Calculated properties

crystal; case; functional; remark; result; measured
F-43m NiMnSb(111) on R-3m KDyS2(0001); -; r²SCAN+rVV10 with HSE06 band edges; "this method failed a lab check: a barrier's change between two metals on one substrate; 4f levels left out"; "electron barrier 2.89 eV; hole barrier 0.27 eV"; -
FeCo(110)/lanthanum lutetium oxide (100) interface; -; r²SCAN+rVV10 with HSE06 band edges; this method failed a lab check: a barrier's change between two metals on one substrate; "electron barrier 3.28 eV; hole barrier 3.28 eV"; -
rhenium(0001)/boron subphosphide (10-11) interface; -; r²SCAN+rVV10 with HSE06 band edges; this method failed a lab check: a barrier's change between two metals on one substrate; "electron barrier 1.46 eV; hole barrier 1.75 eV"; -
platinum silicide contact on beryllium telluride (001); -; r²SCAN with HSE06 band edges; "this method failed a lab check: a barrier's change between two contacts on one III–V crystal; this method failed a lab check: a barrier's change between two nitrides or other such compounds on Si or Ge"; "electron barrier 2.01 eV; hole barrier 0.40 eV"; -
Nb3Au(110)/rhombohedral lanthanum aluminate (11-20) interface; -; r²SCAN+rVV10 with HSE06 band edges; this method failed a lab check: a barrier's change between two metals on one substrate; "electron barrier 0.98 eV; hole barrier 4.26 eV"; -
palladium ditelluride contact on Cd2SeTe(001); -; r²SCAN with HSE06 band edges; this method failed its lab check; "electron barrier 0.52 eV; hole barrier 0.58 eV"; -
Rh on ZnTe(110); -; r²SCAN with HSE06 band edges; "this method failed a lab check: a barrier's change between two contacts on one III–V crystal; this method failed a lab check: a barrier's change between two nitrides or other such compounds on Si or Ge"; "electron barrier 1.21 eV; hole barrier 0.754 eV"; -
F on an interstitial site at the C54-TiSi2(010)/Si(001) interface; sheet concentration of 1.35×10¹⁴ atoms/cm²; DFT-HSE06; "another sort of site lies lower; an idealized interface; the same calculation in r2SCAN failed its lab check"; "electron barrier 0.28 eV; hole barrier 0.87 eV"; -
hafnium(10-10)/AlGaN2(010) [wurtzite (10-10)] interface; -; r²SCAN+rVV10 with HSE06 band edges; this method failed a lab check: a barrier's change between two metals on one substrate; "electron barrier 1.99 eV; hole barrier 2.40 eV"; -
Y3Si5 contact on silicon(001), with Ge segregated at the interface; -; r²SCAN with HSE06 band edges; this method failed its lab check; "electron barrier 0.31 eV; hole barrier 0.81 eV"; -
niobium disilicide contact on zinc telluride (110); -; r²SCAN with HSE06 band edges; "this method failed a lab check: a barrier's change between two contacts on one III–V crystal; this method failed a lab check: a barrier's change between two nitrides or other such compounds on Si or Ge"; "electron barrier 1.06 eV; hole barrier 0.898 eV"; -
P63/mmc Zr(0001) on Cmcm InVO4(010); -; r²SCAN+rVV10 with HSE06 band edges; this method failed a lab check: a barrier's change between two metals on one substrate; "electron barrier 1.28 eV; hole barrier 3.37 eV"; -
amorphous La0.7Ti0.3ON0.43/gallium nitride gate stack; -; r²SCAN with hybrid band edges; "a learned potential made the glass; this method failed a lab check: barrier for electrons"; electron barrier 1.162 eV; -
monolayer ZrS3 on TaN(100); -; r²SCAN+rVV10 with HSE06 band edges; "the sheet didn't stay whole; this method failed a lab check: a barrier's change between two contacts, against spectra"; "electron barrier 0.082 eV; hole barrier 1.942 eV"; -
aluminum(100)/SrMg2Sb2(10-11) interface; -; r²SCAN+rVV10 with HSE06 band edges; this method failed a lab check: a barrier's change between two metals on one substrate; "electron barrier 0.824 eV; hole barrier 0.471 eV"; -
diiridium phosphide (100)/MgB9N(0001) interface; -; r²SCAN+rVV10 with HSE06 band edges; this method failed a lab check: a barrier's change between two metals on one substrate; "electron barrier 1.38 eV; hole barrier 0.98 eV"; -
ZrOs on InGaP2(001); -; r²SCAN with HSE06 band edges; this method failed its lab check; "electron barrier 0.73 eV; hole barrier 1.00 eV"; -
Mo3Al2C(100)/lutetium tantalate (11-1) interface; -; r²SCAN+rVV10 with HSE06 band edges; this method failed a lab check: a barrier's change between two metals on one substrate; "electron barrier 1.28 eV; hole barrier 4.43 eV"; -
ScPd2Ga contact on AlGaAs2(001); -; r²SCAN with HSE06 band edges; this method failed its lab check; "electron barrier 0.79 eV; hole barrier 0.95 eV"; -
LaPt2 contact on zinc oxide (10-10); -; r²SCAN with HSE06 band edges; this method failed its lab check; "electron barrier -0.26 eV; hole barrier 2.76 eV"; -
AlB2-type yttrium disilicide (10-10)/NaRhO2(10-14) interface, fit 2; -; r²SCAN+rVV10 with HSE06 band edges; this method failed a lab check: a barrier's change between two metals on one substrate; "electron barrier 1.97 eV; hole barrier 1.28 eV"; -
iron(110)/magnesium sulfide (100) interface, fit 2; -; r²SCAN+rVV10 with HSE06 band edges; this method failed a lab check: a barrier's change between two metals on one substrate; "electron barrier 0.775 eV; hole barrier 3.06 eV"; -
tantalum(100)/silver thiophosphate (110) interface; -; r²SCAN+rVV10 with HSE06 band edges; this method failed a lab check: a barrier's change between two metals on one substrate; "electron barrier 1.24 eV; hole barrier 1.06 eV"; -
scandium monosilicide contact on InAlAs2(110); -; r²SCAN with HSE06 band edges; "this method failed a lab check: a barrier's change between two contacts on one III–V crystal; this method failed a lab check: a barrier's change between two nitrides or other such compounds on Si or Ge"; "electron barrier 0.27 eV; hole barrier 1.09 eV"; -
NbAu2(10-10)/tellurium(10-10) interface; -; r²SCAN+rVV10 with HSE06 band edges; this method failed a lab check: a barrier's change between two metals on one substrate; "electron barrier 0.23 eV; hole barrier 0.18 eV"; -
YIr2(100)/Ba4As2O(001) interface; -; r²SCAN+rVV10 with HSE06 band edges; this method failed a lab check: a barrier's change between two metals on one substrate; "electron barrier -0.0116 eV; hole barrier 1.14 eV"; -
MnPt3 contact on 3C-SiC(110); -; r²SCAN with HSE06 band edges; this method failed its lab check; "electron barrier 0.78 eV; hole barrier 1.44 eV"; -
YPt2(111)/indium monoselenide (0001) (P63/mmc) interface; -; r²SCAN+rVV10 with HSE06 band edges; this method failed a lab check: a barrier's change between two metals on one substrate; "electron barrier 0.706 eV; hole barrier 0.416 eV"; -
TiRu(100)/4H silicon carbide (10-10) interface; -; r²SCAN+rVV10 with HSE06 band edges; this method failed a lab check: a barrier's change between two metals on one substrate; "electron barrier 1.55 eV; hole barrier 1.59 eV"; -
P63/mmc Ti(0001) on F-43m InP(110); -; r²SCAN+rVV10 with HSE06 band edges; this method failed a lab check: a barrier's change between two metals on one substrate; "electron barrier 0.14 eV; hole barrier 1.24 eV"; Ti on InP: Schottky barrier for electrons = 0.48 eV (n-type Schottky diode), Schottky barrier for holes = 0.74 eV (p-type)
zirconium disilicide contact on c-BN(110); -; r²SCAN with HSE06 band edges; this method failed its lab check; "electron barrier 2.65 eV; hole barrier 3.13 eV"; -
YGe contact on AlGaN2(10-10); -; r²SCAN with HSE06 band edges; this method failed its lab check; "electron barrier 1.51 eV; hole barrier 2.68 eV"; -